Calculated properties

Compound, Space group, Theory, Result
Cu₆SnO₈, Fm3̄m, DFT (r2SCAN), total magnetic moment 0.00 μB/formula unit
Ni₃Ge₂, Pnma, DFT (r2SCAN), total spin moment 0.00 μB per formula unit